Simulation summary

Q: What does r²SCAN+U give for the manganese scandium oxide MnSc₂O₄ [Fd-3m]?
A: The vibrational free energy (50 K) is 66 meV/atom, the vibrational free energy (100 K) is 65 meV/atom, the vibrational free energy (200 K) is 57 meV/atom, the vibrational free energy (298 K) is 43 meV/atom, the vibrational free energy (600 K) is -38 meV/atom and the vibrational free energy (1000 K) is -200 meV/atom.

Q: What does r2SCAN give for Pt2CuIn [P4/mmm]?
A: The vibrational free energy (50 K) is 22 meV/atom, the vibrational free energy (100 K) is 17 meV/atom, the vibrational free energy (200 K) is -8 meV/atom, the vibrational free energy (298 K) is -44 meV/atom, the vibrational free energy (600 K) is -199 meV/atom and the vibrational free energy (1000 K) is -465 meV/atom.

Task: estimate the r²SCAN+rVV10 result for the thallium lutetium telluride TlLuTe₂ [R-3m].
Answer: vibrational free energy (50 K) 13 meV/atom, vibrational free energy (100 K) 3 meV/atom, vibrational free energy (200 K) -32 meV/atom, vibrational free energy (298 K) -79 meV/atom, vibrational free energy (600 K) -269 meV/atom and vibrational free energy (1000 K) -581 meV/atom

Task: estimate the r2SCAN result for O₂Pb₂SeSr [P2₁/m].
Answer: vibrational free energy (50 K) 33 meV/atom, vibrational free energy (100 K) 27 meV/atom, vibrational free energy (200 K) 4 meV/atom, vibrational free energy (298 K) -30 meV/atom, vibrational free energy (600 K) -176 meV/atom and vibrational free energy (1000 K) -427 meV/atom